First-principles data

Compound	Space group	System	Functional	Result
NiRuF$_6$	P312	under uniaxial strain of -3% in the [1$\bar{1}$00] direction	r2SCAN meta-GGA	average transverse strain 0.897 %
KU$_2$Se$_6$	Immm	-	r2SCAN+rVV10	EFG V$_{zz}$ (K) -0.63 ×10²¹ V/m²; EFG asymmetry parameter η at the K site 0.96; magnitude of the K quadrupole coupling constant 0.913 MHz; highest zero-field quadrupole resonance frequency of the K nuclei 0.522 MHz
La$_2$MgIr$_3$As$_4$	P$\bar{4}$m2	-	r2SCAN meta-GGA	CIELAB lightness L* 68; a* coordinate in CIELAB color space 5; b* -2; CIELAB chroma C* 5
Ba$_2$GaGeAs	P2$_1$/m	-	r2SCAN+rVV10	band center ε_4s − E$_F$ of occupied Ge states -7.81 eV; Ge 4p orbital occupancy per atom 3.5; band center ε_4p − E$_F$ of occupied Ge states -1.61 eV; As 4s orbital occupancy per atom 1.7; band center ε_4s − E$_F$ of occupied As states -10.02 eV; As 4p orbital occupancy per atom 4.6